Task: estimate the PBEsol result for CoRhAl3 (P3m1, #156).
Answer: volume 14.3 Å^3/atom

Q: What does r²SCAN+rVV10 give for TlI5 (P-1, #2)?
A: The net magnetization is 0.00 μB per atom.

Task: estimate the MACE-MPA-0 (machine-learned potential) result for AlZrCSi (P4/mmm, #123).
Answer: volume 15.8 Å^3/atom

Q: What does PET-MAD-S 1.6 (machine-learned potential) give for hexagonal close-packed Re ((0001) plane strained biaxially by -2.4%)?
A: The lowest Γ-point phonon frequency excluding acoustic modes (imaginary reported as negative) is 123.4 1/cm.